{"compound": "olivine-type NaErGeO4", "method": "r²SCAN", "mean atomic volume [Å^3/atom]": 14}